DFT results

With EAM (force field), we obtain for Ti₂CoCu in P4/mmm, #123 a volume of the unit cell of 57.78 Å³ and a number of formula units Z of 1.
With rigid-ion Morse (force field), we obtain for MgZn3O4 in Pm a cell volume V of 93.89 Å³, a number of formula units Z of 1 and a volume per atom of 11.74 Å³.
Calculations on PuClF₂ in Cmcm, #63 with r2SCAN yield a volume of the unit cell of 283.8 Å³, a number of formula units Z of 4 and a volume per atom of 17.74 Å³.
With HSE06, we obtain for BeCu₂GeTe₂Se₂ in C2, #5 a volume of the unit cell of 368.1 Å³, a number of atoms in the cell of 16 and a volume per atom of 23.00 Å³.
Calculations on PbCrO₄ (lead(II) chromate) in P2₁/c, #14 with vdW-DF-cx yield a volume of the unit cell of 348.5 Å³ and a number of atoms in the cell of 24.
Calculations on Pb₃Ti₂O₇ in Cmc2₁, #36 with r2SCAN+rVV10 yield a cell volume V (Z = 4) of 652.8 Å³ and a volume per atom of 13.60 Å³.
Calculations on Ti₅WZn₂ in I4/mmm, #139 with r2SCAN+SOC yield a volume of the conventional unit cell (16 atoms) of 255.4 Å³ and a volume per atom of 15.96 Å³.
With r2SCAN, we obtain for EuRe₄B₄ in P4₂2₁2, #94 a unit cell volume of 232.9 Å³ and a number of formula units Z of 2.
With r2SCAN+U+rVV10, we obtain for K₂VBr₄F₂ in I4/mmm, #139 a unit cell volume of 464.4 Å³, a number of atoms in the cell of 18 and a volume per atom of 25.80 Å³.
With r2SCAN+rVV10, we obtain for SrTeSe₂ in Pm, #6 a unit cell volume of 246.2 Å³ and a number of formula units Z of 2.
Calculations on MgLuPt₂Al₂ in P-3m1, #164 with MACE-MPA-0 (machine-learned potential) yield a cell volume V of 106.2 Å³ and a number of formula units Z of 1.
Calculations on Zn₂Bi in P6/mmm, #191 with RPBE+SOC yield a cell volume V of 70.17 Å³ and a number of atoms in the cell of 3.
Calculations on half-Heusler LuPtBi in F-43m, #216 with PBE+D3 yield a volume of the conventional unit cell (Z = 4) of 287.0 Å³.
With PBEsol, we obtain for GdNb₂Al₄ in I4/mmm, #139 a unit-cell volume (Z = 2) of 255.6 Å³.
Calculations on Ti₂GaN in P6₃/mmc, #194 with r2SCAN yield a unit cell volume of 103.7 Å³ and a number of atoms in the cell of 8.
With PBEsol, we obtain for Fe2CoNi in Pmmm a cell volume of 43.15 Å³, a number of atoms in the cell of 4 and a volume per atom of 10.79 Å³.
Calculations on PbLaAlS₄ in P2₁, #4 with r2SCAN yield a volume of the unit cell of 344.8 Å³ and a number of atoms in the cell of 14.
With r2SCAN+rVV10, we obtain for Pb₂OFI in Cmme, #67 a unit cell volume of 467.0 Å³ and a number of formula units Z of 4.
Calculations on AgNO₃ (lunar caustic) in C2/c, #15 with r2SCAN+rVV10 yield a cell volume (Z = 4) of 238.0 Å³ and a volume per atom of 11.90 Å³.
Calculations on In₃SbAs₂ in P3m1, #156 with PBEsol yield a unit cell volume (Z = 1) of 181.9 Å³ and a volume per atom of 30.32 Å³.
Calculations on CuMnS₂ in P6₃/mmc, #194 with PBEsol yield a unit cell volume of 125.5 Å³, a number of formula units Z of 2 and a volume per atom of 15.69 Å³.
Calculations on V₂MoAu in P4/nmm, #129 with PET-OMat-S (machine-learned potential) yield a volume of the conventional unit cell of 121.2 Å³, a number of atoms in the cell of 8 and a volume per atom of 15.15 Å³.
With PBEsol, we obtain for GdYPt2Sn2 in R3m a unit cell volume (hexagonal axes) of 428.1 Å³ and a number of formula units Z of 3.
Calculations on Sc₅Cu₄Au in P4/mmm, #123 with r2SCAN yield a cell volume V (Z = 1) of 174.4 Å³.
With PBEsol, we obtain for SrPb₃Po₄ in Pm-3m, #221 a unit cell volume of 290.7 Å³ and a number of atoms in the cell of 8.
Calculations on ordered Mg₀.₅Cd₀.₅Ag in Fm-3m, #225 with vdW-DF-C09 yield a unit cell volume (16 atoms) of 286.9 Å³ and a volume per atom of 17.93 Å³.
With r2SCAN, we obtain for Mn₂Ge in I4/mmm, #139 a unit cell volume of 183.5 Å³, a number of atoms in the cell of 12 and a volume per atom of 15.30 Å³.
Calculations on LaScTa₂O₈ in I-4, #82 with SevenNet-l3i5+D3(BJ) (machine-learned potential) yield a cell volume V of 300.2 Å³, a number of atoms in the cell of 24 and a volume per atom of 12.51 Å³.
With AM05, we obtain for Ni₂GeSi in P4/mmm, #123 (remark: doubtful: it relaxed to a cell whose proportions differ from the given one's by over 8%) a volume of the conventional unit cell of 47.75 Å³, a number of formula units Z of 1 and a volume per atom of 11.94 Å³.
Calculations on NaRa₂IO₆ in Fm-3m, #225 with r2SCAN yield a unit cell volume (40 atoms) of 611.6 Å³.
Calculations on HgCu in P-6m2, #187 with PET-OMAD-S (machine-learned potential) yield a cell volume V of 32.60 Å³ and a number of atoms in the cell of 2.
With r2SCAN, we obtain for HfZrInAl in P4mm, #99 a cell volume V of 81.03 Å³, a number of formula units Z of 1 and a volume per atom of 20.26 Å³.